Simulation summary

Task: estimate the DFT-PBEsol result for La2Sc4As2S (#8).
Answer: unit cell volume 415.1 Å³, number of atoms in the cell 18 and volume per atom 23.06 Å³

Task: estimate the PET-OMAD-S (machine-learned potential) result for InAl2As2Sb (#8).
Answer: unit cell volume 317.9 Å³ and number of atoms in the cell 12

Q: What does r2SCAN+rVV10 give for Tl4Y3InS8 (R-3m)?
A: The unit cell volume (hexagonal axes) is 1217 Å³ and the number of atoms in the cell is 48.

Q: What does DFT (r2SCAN) give for BaMgMnS3 (#63)?
A: The unit cell volume (Z = 4) is 544.3 Å³.

Task: estimate the DFT (r2SCAN) result for PrEr3S6 (#11).
Answer: unit cell volume 466.0 Å³ and number of formula units Z 2

Task: estimate the PET-OMAD-S (machine-learned potential) result for Hg3AsI3 (Pm).
Answer: unit cell volume 259.2 Å³ and number of atoms in the cell 7

Task: estimate the PET-MAD (a learned potential that was trained on r2SCAN), at its own relaxed structure and not DFT's result for Na2Ti3O7 (#11).
Answer: unit cell volume (24 atoms) 289.2 Å³

Task: estimate the r2SCAN+U result for Zn2Co3O8 (P63mc).
Answer: unit cell volume 254.3 Å³ and number of formula units Z 2